Crystal	Symmetry	Theory	Computed minimum direct band gap [eV]
MgLaSbO	#129	hybrid DFT (HSE06)	1.56